Q: What does DFT-LDA give for cubic perovskite sodium tantalate (remark: doubtful)?
A: The hole effective mass m_h* harmonically averaged over directions is 1.582 mₑ.

Q: What does r2SCAN meta-GGA give for Mg5Pt4Zn4 (I4/m) (remark: metallic, and in good metals electrons carry most of the heat)?
A: The bulk-to-shear modulus ratio is 3.56, the longitudinal wave velocity is 3.91 km s⁻¹, the shear wave velocity is 1.77 km s⁻¹, the Debye sound velocity v_D is 1.99 km s⁻¹, the Debye temperature (Θ_D) is 232 K and the κ_min is 0.63 W m⁻¹ K⁻¹.